formula; space group; functional; remark; result
Zr5Ga3; I4/mcm; DFT (r2SCAN); -; unit-cell volume (32 atoms) 638.9 Å³
Mn2ScSbO6; R3; r²SCAN+U; -; unit cell volume (hexagonal axes, 30 atoms) 348.9 Å³
TiNbSi4; P21/m; DFT (r2SCAN); -; "cell volume V 174.7 Å³; number of formula units Z 2"
MgCu2SiTe4; Pmn21; MACE-MPA-0 (machine-learned potential); -; unit-cell volume (16 atoms) 459.2 Å³
Cu3Sn2Si3P6; I-43m; DFT (r2SCAN); -; volume of the unit cell (Z = 4) 1007 Å³
IrAsSe; P213; PET-OMat-S (machine-learned potential); -; "conventional cell volume 218.0 Å³; number of formula units Z 4"
Cs2KLuSb2; Ibam; r²SCAN+rVV10; -; volume of the conventional unit cell (Z = 4) 1044 Å³
V2WTi2C5; R-3m; MACE-MPA-0 (machine-learned potential); -; "unit cell volume (hexagonal axes) 290.1 Å³; number of formula units Z 3; volume per atom 9.670 Å³"
LiBeAs; P4/nmm; r²SCANh; -; "cell volume V 86.46 Å³; number of formula units Z 2"
Pt5Cu4; I4/mmm; DFT (PBEsol); doubtful: two programs disagree under PBEsol; "unit-cell volume 244.0 Å³; number of atoms in the cell 18"
SrZn2O3; Immm; MACE-MPA-0+D3(BJ) (machine-learned potential); -; volume of the unit cell (Z = 2) 150.3 Å³
zinc selenide (ZnSe); Pmmn; DFT (PBEsol); -; "unit-cell volume 292.5 Å³; number of atoms in the cell 12; volume per atom 24.38 Å³"
CsTlSnCl6; F-43m; r²SCAN+rVV10; -; "cell volume 1023 Å³; number of atoms in the cell 36"
platinum (Pt); -; GFN1-xTB (tight binding); -; "unit-cell volume 69.13 Å³; number of atoms in the cell 4"
HoAG (Ho3Al5O12); -; DFT (r2SCAN); -; "cell volume 1712 Å³; number of formula units Z 8"
α-tin; -; PET-OMat-S (machine-learned potential); -; "unit cell volume (8 atoms) 294.6 Å³; volume per atom 36.83 Å³"
chalcopyrite copper indium sulfide; I-42d; DFT (r2SCAN); -; "unit cell volume 339.4 Å³; number of atoms in the cell 16; volume per atom 21.21 Å³"
C15H13Cl2N5Zn; C2/c; r²SCAN+rVV10; -; "volume of the unit cell 1513 Å³; number of formula units Z 4"
Sr24Hf3ZrO32; Pm-3m; DFT (r2SCAN); -; "cell volume V 1041 Å³; number of formula units Z 1"
rutile titanium dioxide; P42/mnm; GFN1-xTB (tight binding); -; "unit cell volume (6 atoms) 55.60 Å³; volume per atom 9.267 Å³"
Mg3SeS2; Cc; r²SCAN+rVV10; -; "unit cell volume (Z = 4) 566.9 Å³; volume per atom 23.62 Å³"
La3Ni2Sn3; Cmcm; DFT (r2SCAN); -; "cell volume V (Z = 4) 805.1 Å³; volume per atom 25.16 Å³"
Sc4Ge7Cl; Cmcm; r²SCAN+rVV10; -; "unit-cell volume 881.8 Å³; number of formula units Z 4"
NbWC2; P63/mmc; DFT (r2SCAN); -; "volume of the unit cell 173.8 Å³; number of formula units Z 4"